Calculated properties

formula & method & migration barrier [eV] & trap binding energy Eb [eV] & log10(D_app [m²/s]) & log₁₀ of the gas permeability in mol/(m·s·Pa^(1/2)) \\
\hline
hydrogen in copper with 150 ppm of scandium at 130°C & VASP (PBEsol) & 0.410 & 0.0670 & -11.46 & -15.18 \\